First-principles data

Crystal  Symmetry  System  Theory  Remark  Result
B1 Li1 O6 Si2  Ibam  -  hybrid DFT (HSE06)  -  calculated lowest direct bandgap 7.53 eV; bandgap calculated with spin–orbit coupling (SOC) 7.23 eV
MgZnSnO4 (magnesium zinc tin oxide)  Imma  conduction electrons  r²SCAN + SOC  -  maximum S²σ/τ at 300 K 2.2 ×10¹⁰ W/(m K² s); maximum S²σ/τ at 600 K 6.0 ×10¹⁰ W/(m K² s); maximum S²σ/τ at 900 K 11 ×10¹⁰ W/(m K² s)
Sr2Ir3AgSn4 intermetallic  P-4m2  -  DFT (r2SCAN)  -  lightness (L*) 79; CIE a* -1; CIELAB b* 11; chroma (C*ab) 11
Ca4Pd3 intermetallic  R-3m  -  DFT (r2SCAN)  -  elastic modulus c11 72.5 GPa; elastic modulus c12 33.2 GPa; elastic modulus c13 34.2 GPa; elastic modulus c33 64.3 GPa; elastic modulus c44 25.9 GPa; elastic modulus c14 6.8 GPa
Ta5MoSi2 (tantalum molybdenum silicide)  P-4m2  -  PET-OMat-S (machine-learned potential)  -  bulk modulus 199 GPa
Sr2Pt3AlSi4  P-4m2  -  DFT (r2SCAN)  -  shear modulus μ 50.1 GPa; modulus of elasticity in tension 132 GPa; Poisson's ratio ν 0.31; density ρ 8.09 g/cm^3; incompressibility K 117 GPa; universal anisotropic index 0.29
Co4Nb2O9 (cobalt niobium oxide)  P-3c1  -  r²SCAN+U and HSE06  -  maximum polar LO phonon wavenumber 769 1/cm
Ge1 Mo1 Si1  P3212  +1.5% biaxial strain parallel to (0001)  PET-MAD-S 1.6 (machine-learned potential)  -  V/N 14.4 Å³/atom
alpha-oxygen (O)  -  [010] axis strained uniaxially by +2%  HISS  doubtful: a reported test of magnetic order or of stability may not show what is said of it  magnetization M 1.00 μB/atom
P-3m1 Mg3Sb2(10-11) on Pnma BiF3(101)  -  -  r²SCAN+rVV10 with HSE06 band edges  -  valence band offset Ev(film) − Ev(substrate) 5.38 eV
C5 Fe1 Se5  C2/c  -  DD-RSH-CAM  -  calculated Eg^dir 2.908 eV
trigonal Si3N4(10-10) grown on CaZn2As2(10-11)  -  -  r²SCAN+rVV10  -  work of separation (WoS) 1.54 J/m^2; smallest cross-interface atomic separation 2.28 angstrom; potential step due to the interface dipole -0.20 eV
VMoF6 (vanadium molybdenum fluoride)  R-3  at 300 kelvin  r²SCAN+U  -  a-axis lattice thermal conductivity 8.5 W/mK; κL,b 8.5 W/mK; LTC along the c-axis 12 W/mK
SrAgGaAl2 intermetallic  Imm2  -  DFT (r2SCAN)  -  real part of the dielectric constant at a wavelength of 633 nm 4.3; optical dielectric constant (imaginary part, 633 nm) 18
EuZrS3 (europium zirconium sulfide)  Pnma  -  PBEsol+U  without LO-TO splitting  ω_max(Γ) 407 1/cm
Hf4AlGe  P4/mcc  -  DFT (r2SCAN)  -  (ρλ)_max (worst transport axis) 23.9 ×10⁻¹⁶ Ω m²
LaIrAl4Si2 (lanthanum iridium aluminum silicide)  P4/mmm  -  DFT (r2SCAN)  -  real part of the dielectric constant at a wavelength of 633 nm 3.1; optical dielectric constant (imaginary part, 633 nm) 25
KGa3Al2SnP6  P3m1  temperature: 300  hybrid DFT (HSE06)  -  lattice part of the thermal conductivity parallel to c at 300 K (Boltzmann transport theory, HSE06 hybrid DFT) 2.24 W/mK
Sr4Mg3Ag  P4/mmm  -  DFT (r2SCAN)  -  (ρλ)_max (worst transport axis) 19.4 ×10⁻¹⁶ Ω m²
KAg2TaSe4  Ama2  -  r²SCAN+rVV10  -  average K Bader charge 0.88 e; average Ag Bader charge 0.23 e; average Ta Bader charge 1.75 e; average Se Bader charge -0.77 e
Hf3SnO8  P2  -  DFT (r2SCAN)  signs depend on the cell's orientation  piezoelectric stress coefficient e14 0.38 C m⁻²; piezoelectric stress coefficient e16 0.25 C m⁻²; piezoelectric stress coefficient e21 -0.08 C m⁻²; piezoelectric stress coefficient e22 -0.12 C m⁻²; piezoelectric stress coefficient e23 -0.11 C m⁻²; piezoelectric stress coefficient e25 0.09 C m⁻²
La2ScZn3 intermetallic  P63/mmc  -  DFT (r2SCAN)  elastically unstable  density ρ 6.25 g/cm^3
TaAl2 intermetallic  Cmmm  -  DFT (LDA)  -  V/N 15.5 Å³/atom
interface of PbHf0.25Ge0.75O3 with NaSbO3, pseudomorphic on LaAl0.5Ga0.5O3(001)  -  -  a dielectric-dependent hybrid + SOC  this method failed a lab check: barrier for electrons  conduction band offset Ec(second layer) − Ec(first layer) -1.15 eV